| compound | functional | remark | harmonic c_V at 100 K [J g⁻¹ K⁻¹] | harmonic c_V at 150 K [J g⁻¹ K⁻¹] | harmonic c_V at 200 K [J g⁻¹ K⁻¹] | harmonic c_V at 250 K [J g⁻¹ K⁻¹] | harmonic c_V at 300 K [J g⁻¹ K⁻¹] | harmonic c_V at 400 K [J g⁻¹ K⁻¹] |
|---|---|---|---|---|---|---|---|---|
| amorphous As5Te27Se68 (at.%) | r²SCAN+rVV10 | a learned potential made the glass | 0.208 | 0.237 | 0.251 | 0.257 | 0.261 | 0.266 |